First-principles data

## In3AlNSb3 (Amm2, No. 38)
PET-OMAD-S (machine-learned potential) results
cell volume V (16 atoms): 441.7 Å³